Calculations on Sc$_3$RuBr$_4$ (space group P2$_1$/m, no. 11) with r²SCAN+rVV10 yield a M$_{tot}$ of 0.00 μB per formula unit.